Computed values

Crystal; Space group; Method; Volume of the unit cell (24 atoms) [Å³]
Ta3WSe8; #8; r²SCAN+rVV10; 523.0